Calculated properties

Within r2SCAN+rVV10, Rb2HgSe2 in Pbam is found to have a conventional cell volume of 353.6 Å³ and a number of atoms in the cell of 10.
Within HSE06, BaSbO3 in C2/m is found to have a unit cell volume (20 atoms) of 303.1 Å³.
Ga4Al2N3As3 in P3m1 was studied in LDA, where its cell volume (12 atoms) equals 191.5 Å³.
fcc Ca in Fm-3m was studied in MEAM (force field), where its unit cell volume equals 173.8 Å³ and its number of atoms in the cell equals 4.
Within PET-OMat-S (machine-learned potential), HfTa2C3 in I4/mmm is found to have a volume of the conventional unit cell of 139.3 Å³ and a number of formula units Z of 2.
V7W2Mo2 in C2/m was studied in r²SCAN, where its cell volume V equals 311.3 Å³, its number of atoms in the cell equals 22 and its volume per atom equals 14.15 Å³.
Within r²SCAN, FeIr4Al3 in P4/mmm is found to have a unit cell volume (Z = 1) of 107.6 Å³.
Within MACE-MPA-0 (machine-learned potential), Co4HfZrSiGe3 in Amm2 is found to have a conventional cell volume of 286.7 Å³, a number of formula units Z of 2 and a volume per atom of 14.34 Å³.
Na6Fe3(PO4)4 in P-1 was studied in r2SCAN+U, where its cell volume V equals 327.7 Å³ and its number of atoms in the cell equals 29.
PrSBr in P21/c was studied in r2SCAN+rVV10, where its cell volume (Z = 4) equals 344.3 Å³ and its volume per atom equals 28.69 Å³.
ZrTiO4 in Cmmm was studied in PBEsol, where its conventional cell volume equals 138.6 Å³ and its number of atoms in the cell equals 12.
Sr2Ni7P4 in Pmn21 was studied in r²SCAN, where its volume of the conventional unit cell (26 atoms) equals 380.6 Å³.